Calculated properties

r2SCAN meta-GGA run on monoclinic Co1 Ni5 Pt2 [C2/m, monoclinic] finished: electric field gradient Vzz at Co = 0.66 ×10²¹ V/m², magnitude of the Co quadrupole coupling constant = 6.74 MHz, highest nuclear quadrupole resonance frequency of cobalt = 1.42 MHz